DFT results

LDA run on Al₃PAs₂ in I-4m2, (100) facet, slab thickness = 6.0 Å (remark: doubtful: it includes the strain energy of another functional's geometry) finished: surface energy γ = 1.01 J m⁻²
r2SCAN run on Fe₁₁Co₅ in P4/mmm, (201) facet finished: surface energy γ = 2.84 J m⁻²
PBEsol run on Nb₃Au in P4/mmm, (110) facet, slab thickness = 7.1 Å finished: surface energy γ = 2.15 J m⁻²
r2SCAN run on chalcopyrite CdSiAs₂, (110) facet finished: surface energy γ = 0.62 J m⁻²
PBEsol run on K₂Pt₈P in Amm2, (010) facet finished: surface energy γ = 1.19 J m⁻²
r2SCAN run on ordered Hf₀.₅Zr₀.₅O₂ in I4₁/a, (001) facet, outermost layer 2 O, subsurface HfZr finished: surface energy γ = 1.43 J m⁻²
r2SCAN run on CaLa5In3 in P-62m, (10-11) surface, ending in half a plane of LaIn over La and La finished: surface energy γ = 0.89 J m⁻²
r2SCAN run on K₂PaF₇ in C2/c, (001) facet finished: surface energy γ = 0.26 J m⁻²
r2SCAN run on NiCu2Zn in P4/mmm, (111) surface, ending in NiCu2Zn over NiCu2Zn finished: surface energy γ = 1.65 J m⁻²
r2SCAN run on Pt6Cu5Ge in Cmmm, (001) surface finished: surface energy γ = 1.79 J m⁻²
r2SCAN run on NiAs-type TiAs, (10-10) facet finished: surface energy γ = 1.29 J m⁻²
MEAM (force field) run on Fe₂Pt₃ in Fdd2, (100) facet, slab thickness = 6.9 Å finished: surface energy γ = 2.07 J m⁻²
r2SCAN+rVV10 run on Sn5Te6 in C2/m, (131) surface finished: surface energy γ = 0.32 J m⁻²
r2SCAN run on Na2Te2O5 in C2/c, (100) surface, ending in O over NaO finished: surface energy γ = 0.31 J m⁻²
r2SCAN run on CaBe2Ge2-type UCo₂P₂, (112) facet, outermost layer Co, subsurface P finished: surface energy γ = 1.64 J m⁻²
r2SCAN run on InV₃O₉ in C2/c, (100) facet, outermost layer a half layer of In, subsurface O finished: surface energy γ = 0.74 J m⁻²
r2SCAN run on orthorhombic YInO₃, (110) facet finished: surface energy γ = 1.51 J m⁻²
LDA run on PbSn₄Se₅ in C2/m, (100) facet, slab thickness = 12.2 Å (remark: doubtful: it includes the strain energy of another functional's geometry) finished: surface energy γ = 0.47 J m⁻²
MACE-MPA-0 (machine-learned potential) run on U₃O₈ in P-62m, (10-10) facet, slab thickness = 17.6 Å finished: surface energy γ = 0.65 J m⁻²
PBEsol run on YTi2Ga2 in I4/mmm, (100) surface, 4.0 Å film finished: surface energy γ = 1.70 J m⁻²
r2SCAN run on LaNiGa₂ in Cmmm, (010) facet, outermost layer Ga, subsurface La finished: surface energy γ = 1.39 J m⁻²
r2SCAN run on Co₂Rh₂Be₃Si in P-4m2, (100) facet, treated as non-magnetic finished: surface energy γ = 2.62 J m⁻²
r2SCAN run on CaLu₂O₄ in Pnma, (100) facet, outermost layer Ca, subsurface O finished: surface energy γ = 1.22 J m⁻²
r2SCAN+rVV10 run on Sc₃InS in Pnma, (101) facet finished: surface energy γ = 1.33 J m⁻²